First-principles data

Formula; Space group; Functional; Anisotropy constant K [MJ/m³]; Magnetic anisotropy energy (MAE) [meV per magnetic atom]
orthorhombic Cr2MnSi; Immm; r2SCAN + spin-orbit coupling; 0.39; 0.054